Task: estimate the DFT-r2SCAN result for ZnAgZr₄ (No. 123).
Answer: average net Bader charge per Ag atom -1.20 e and average net Bader charge per Zn atom -1.21 e

Q: What does r²SCAN+SOC give for BaAl2Sn3 (P6/mmm) (on the lattice of BaGa2Sn3) (remark: doubtful)?
A: The electronic DOS in a window of about ±0.2 eV centered on the Fermi energy is 0.443 states/eV per atom.